{"compound": "orthorhombic C6H8Cl2F3N3", "space_group": "Cmcm", "method": "HSE06", "calculated band gap [eV]": 3.61}